DFT results

| formula | symmetry | case | measured | method | remark | result |
|---|---|---|---|---|---|---|
| La<sub>2</sub>Co<sub>4</sub>GaGe<sub>3</sub> | P-4m2, No. 115 | - | - | r²SCAN | - | E<sub>f</sub> -0.44 eV per atom |
| Zr<sub>4</sub>AuAlN<sub>2</sub> | P-6m2, No. 187 | - | - | r²SCAN | - | crystal density 7.778 g/cm^3; average nearest-neighbor distance ⟨d<sub>NN</sub>⟩ 2.443 angstrom; unit-cell edge length a 3.277 angstrom; cell length c 14.16 angstrom; Al-site bond length averaged over the 12 nearest neighbours 3.131 angstrom |
| CaAu<sub>2</sub>In<sub>3</sub> | Pmc2<sub>1</sub>, No. 26 | - | - | r²SCAN | - | optical absorption per unit volume of a small spherical particle in water between 400 and 700 nm 13 μm²/μm³; optical absorption per unit volume of a small spherical particle in water between 700 and 1350 nm 2.7 μm²/μm³ |
| Pb3SnO6 | R-3 | -1% uniaxial strain along [11-20] | - | r²SCAN | without LO-TO splitting | highest optical phonon frequency at Γ 672 cm⁻¹ |
| KRbLi2Te2 | P4mm | - | - | GGA-PBEsol | - | average electronic part of the relative permittivity 4.591; directionally averaged long-wavelength refractive index 2.143; double refraction (n<sub>e</sub> − n<sub>o</sub>) -0.086 |
| antifluorite Na2Se | Fm-3m | Na vacancy | - | r2SCAN+rVV10 with HSE06 band edges | further charges may be stable | 0–0 transition energy for electron capture starting from charge state 0 1.91 eV; lattice reorganization energy λ (e⁻ capture, initial q = 0) 0.54 eV; avg. phonon energy (e⁻ capture at q = 0) 23 meV; S (Huang–Rhys, lower bound) for e⁻ capture at q = 0 23.2; classical barrier for nonradiative electron capture in the 0 charge state 0.86 eV; peak emission energy E<sub>em</sub> for electron capture at charge 0 (if radiative) 1.37 eV |
| EuSrTi<sub>2</sub>O<sub>6</sub> | I-42m, No. 121 | +0.75% biaxial strain in the (001) plane | - | GGA-PBEsol | - | mean atomic volume 11.8 Å3/atom |
| beta-Pt<sub>2</sub>Si | - | - | - | MS2 | - | electronic DOS in a window of about ±0.2 eV centered on the Fermi energy 0.206 states/eV per atom |
| ZrGeO<sub>4</sub> | I4<sub>1</sub>/a, No. 88 | N<sub>O</sub> center | - | r2SCAN with HSE06 band edges | - | spectral width of the emission at room temperature (e⁻ capture, initial q = 0) 0.67 eV |
| Cu2CaGeSe4 | I-42m | - | - | PET-OMat-S (machine-learned potential) | - | mean atomic volume 24.6 Å3/atom |
| In<sub>4</sub>GeS<sub>4</sub> | Pa-3, No. 205 | neutral V<sub>S</sub> center, site 8c at 0.42 0.42 0.42, S-rich | - | r²SCAN | - | ΔE<sub>f</sub> without atomic relaxation 2.91 eV; Δμ<sub>tot</sub> 0.0 Bohr magnetons |
| LaAu<sub>10</sub>Zn<sub>2</sub> | Fmmm, No. 69 | - | - | r²SCAN | - | La-site V<sub>zz</sub> 1.98 ×10²¹ V/m²; La quadrupolar coupling constant C<sub>Q</sub> (absolute value) 9.87 MHz; max. NQR freq. (La) 2.11 MHz; Zn-site V<sub>zz</sub> 2.76 ×10²¹ V/m²; quadrupole asymmetry parameter for zinc 0.34 |
| ZrSiO4 | I41/amd | N on O's site | - | PBE0 | the host may rearrange around N_O(+4) | metastable ε(4+/3+) − E<sub>v</sub> 1.79 eV |
| HfNb<sub>4</sub> | R-3m, No. 166 | - | - | r²SCAN | without LO-TO splitting | highest optical phonon frequency at Γ 174 cm⁻¹ |
| AlGaN<sub>2</sub> | P3m1, No. 156 | 1 + 1 superlattice | - | r²SCAN | - | electron effective mass 0.24 m₀ |
| RbNaMgBr<sub>4</sub> | P2<sub>1</sub>/m, No. 11 | - | - | r2SCAN with spin–orbit coupling | - | valence-band spin splitting 0.00 meV; linear spin-splitting coefficient for holes 0.00 eV Å; spin-splitting energy ΔE (CB) 0.00 meV; conduction band spin splitting parameter α<sub>c</sub> 0.00 eV Å |
| Ba4Pd | P2/m | - | - | r2SCAN+rVV10 | - | elastic stiffness constant C<sub>11</sub> 21.9 GPa; elastic stiffness constant C<sub>12</sub> 6.9 GPa; elastic stiffness constant C<sub>13</sub> 2.2 GPa; elastic stiffness constant C<sub>22</sub> 24.4 GPa; elastic stiffness constant C<sub>23</sub> 9.0 GPa; elastic stiffness constant C<sub>33</sub> 20.0 GPa |
| Y3Sc2AlN6 | P4/mmm | - | - | r2SCAN+SOC | - | mean atomic volume 12.8 Å3/atom |
| CsCuCrF6 | Imma | - | - | r2SCAN+U | elastically unstable | crystal density 4.38 g/cm^3 |
| Na<sub>3</sub>Ag<sub>3</sub>W<sub>2</sub>O<sub>6</sub>F<sub>6</sub> | R-3, No. 148 | - | - | r²SCAN | - | elastic stiffness constant C<sub>11</sub> 88.0 GPa; elastic stiffness constant C<sub>12</sub> 52.8 GPa; elastic stiffness constant C<sub>13</sub> 41.4 GPa; elastic stiffness constant C<sub>33</sub> 75.3 GPa; elastic stiffness constant C<sub>44</sub> 12.2 GPa; elastic stiffness constant C<sub>14</sub> 2.2 GPa |
| CsAgO | I4/mmm | silver-site samarium, growth conditions giving the lowest defect formation energy | - | r2SCAN+rVV10 with HSE06 band edges | further charges may be stable | defect formation energy at the valence band maximum (q = +2) 2.35 eV; defect formation energy at the valence band maximum (q = +1) 3.68 eV; defect formation energy at the valence band maximum (q = 0) 5.89 eV |
| V<sub>2</sub>O<sub>5</sub> | C2/m, No. 12 | temperature: 300 | V2O5 (Pmmn): thermal conductivity = 4.4 W/(m K) (298 K) | Boltzmann equation in PET-MAD, on a structure that the potential relaxed and DFT didn't | - | orientationally averaged κ<sub>ph</sub> at room temperature from the BTE with MLIP force constants 3.73 W/m-K; BTE-calculated κ<sub>latt</sub> in the direction of easiest heat flow at room temperature (ML interatomic potential) 6.60 W/m-K; phonon thermal conductivity κ<sub>ph</sub> in the direction where it is lowest, from the Boltzmann equation with an ML potential at room temperature 1.54 W/m-K; max/min LTC anisotropy at room temperature (MLIP-BTE) 4.29; average isotopically pure lattice thermal conductivity at room temperature (BTE, machine-learning potential) 3.74 W/m-K; mean frequency-normalised phonon linewidth at room temperature from MLIP-based Boltzmann transport 3.00 % |
| HfZr2RhAu2Al3 | Amm2 | - | - | r²SCAN | - | G 72.9 GPa; Young's modulus E 189 GPa; Poisson coefficient 0.29; crystal density 9.65 g/cm^3; bulk modulus B 153 GPa; universal elastic anisotropy index 0.41 |
| Mg<sub>3</sub>NbPt<sub>4</sub> | P4/mmm, No. 123 | - | - | r²SCAN | - | plasma energy 5.77 eV; √⟨v_F²⟩ 7.50 ×10⁵ m/s; figure of merit ρ<sub>0λ</sub> 12.1 ×10⁻¹⁶ Ω m²; smallest intraband plasma frequency 5.45 eV; largest principal value of ω<sub>p</sub> 5.93 eV; electrical resistivity times electron mean free path (ρ·λ) for transport along the best axis 11.8 ×10⁻¹⁶ Ω m² |
| MoAs<sub>4</sub> | C2/c, No. 15 | - | - | r²SCAN | - | color coordinate L* 73; CIELAB a* -1; color parameter b* -3; chroma C* 3 |
| hexagonal MoS<sub>2</sub>(0001) covered by Ir(111) | - | - | - | r2SCAN+rVV10 | this method failed a lab check: work of separation | work of separation per unit area 1.35 J/m² |
| AuZn<sub>5</sub> | Cm, No. 8 | - | - | r²SCAN | - | ρλ along the worst axis 12.1 ×10⁻¹⁶ Ω m² |
| V<sub>4</sub>Mo<sub>2</sub>O<sub>13</sub> | P1, No. 1 | - | - | r2SCAN+U | - | bulk elastic modulus 69 GPa |
| Y2HfTi3Rh6 | I4mm | - | - | GGA-PBEsol | - | E<sub>f</sub> -0.78 eV per atom |
| AlB2-type HfB2 | P6/mmm | start: HSE06 | - | G0W0@HSE06 with spin-orbit coupling | - | energy margin of the class assignment at the G0W0 level 0.09 eV |
| TiMnGe | Pnma, No. 62 | - | - | r²SCAN | - | N_3d(E<sub>F</sub>) of Ti in states/(eV·Ti atom) 0.36; N_3d(E<sub>F</sub>) of Mn in states/(eV·Mn atom) 0.21; N_4s(E<sub>F</sub>) of Ge in states/(eV·Ge atom) 0.003; N_4p(E<sub>F</sub>) of Ge in states/(eV·Ge atom) 0.039 |
| MgNi2 | Fd-3m | - | - | r²SCAN | - | unit-cell edge length a 6.737 angstrom; crystal density 6.156 g/cm^3; average nearest-neighbor distance ⟨d<sub>NN</sub>⟩ 2.519 angstrom |